Simulation summary

Formula, Space group, System, Method, Result
cubic MgSeO, P213, -, MGGAC, hole mass (harmonic mean over directions) 1.474 m_e
orthorhombic In2GaAlN4, Imm2, +1% biaxial strain parallel to (001), PBEsol+D3, hole mass (harmonic mean over directions) 0.694 m_e
monoclinic Au2CaSnSe2Te2, C2, -, LMBJ, hole mass (harmonic mean over directions) 0.849 m_e
MgAlInSe4, Imma, -, HSE06, hole mass (harmonic mean over directions) 0.659 m_e; energy of mixing from MgAl2Se4 and MgIn2Se4 in the Fd-3m structure 14.09 meV/atom